Calculated properties

potassium pentavanadate (K3V5O14) in P31m / r2SCAN meta-GGA / B_0 44 GPa
Ca2PtSnO6 in P21/c, Pt on Sn's site, in the growth that favours it most / r²SCAN with HSE06 band edges / defect formation energy E^f for a mid-gap Fermi level 0.24 eV
TlInVBr6 in P-31c / r²SCAN+U+rVV10 / electron density-of-states effective mass 1.5 mₑ / conduction band effective density of states N_c at 300 K 4.7e+19 cm^-3 / gap to the next-higher conduction band in the same spin channel 0.00 eV / hole effective mass m_p* 16 mₑ / valence-band density-of-states effective mass 11 mₑ / effective density of states at the valence band edge at 300 K 9.2e+20 cm^-3
LuGaN2 in Pna21 / r²SCAN, harmonic / maximum phonon frequency (r2SCAN) 704 cm^-1 / DFT (r2SCAN) frequency of the lowest-lying period-doubling lattice mode (imaginary taken as negative) 42 cm^-1 / r2SCAN first phonon gap ω_top/ω_bottom (no gap = 1) 1.49 / harmonic vibrational heat capacity per unit volume at 298 K calculated with r2SCAN 2.304 MJ/(m³·K)
Mg2MoO4 in Fd-3m / r2SCAN meta-GGA / theoretical minimum direct energy gap 1.32 eV
zincblende indium bismuthide / TPSS / DOS within ~0.4 eV of E_F 0.139 states/eV per atom
CaPt2SnSi in P4/nmm / r2SCAN meta-GGA / B_0 119 GPa
U2Ir2In in P4/mbm / r2SCAN meta-GGA / largest magnetic moment from the spin density integrated over an atomic sphere 1.78 Bohr magnetons / energy change from the most favourable altermagnetic order to the most favourable competing order -43 meV per magnetic atom